Simulation summary

Q: What does LDA give for the (100) surface of DyAgTe2 (space group P-421m) (3.5 Å film)?
A: The largest spin moment on one atom is 4.968 μB.